| formula | space group | functional | nickel 3d density of states at the Fermi energy per eV per nickel atom | aluminum 3p density of states at the Fermi energy per eV per aluminum atom | silicon 3p density of states at the Fermi energy per eV per silicon atom |
|---|---|---|---|---|---|
| Ni3Al9Si | P63/mmc | r²SCAN | 0.41 | 0.19 | 0.21 |